BaV₄O₈ (C2/m) was studied in r²SCAN+U, where its calculated direct band gap deformation potential ∂Eg,dir/∂ln V equals 1.72 eV, its d ln μ/d ln V of the magnetic moment μ equals 0.04 and its bulk modulus B equals 76.2 GPa.
ZrSnS₃ (Pnma) was studied in r²SCAN+rVV10, where its calculated direct band gap deformation potential ∂Eg,dir/∂ln V equals 3.18 eV and its bulk modulus B equals 30.3 GPa.
Within r²SCAN+rVV10, SiAsSe (Pnna) is found to have a calculated direct band gap deformation potential ∂Eg,dir/∂ln V of -0.24 eV and a bulk modulus B of 23.4 GPa.
Within r²SCAN+rVV10, ordered MgSn₀.₅Si₀.₅As₂ (I4̄) is found to have a calculated direct band gap deformation potential ∂Eg,dir/∂ln V of -5.91 eV and a bulk modulus B of 60.5 GPa.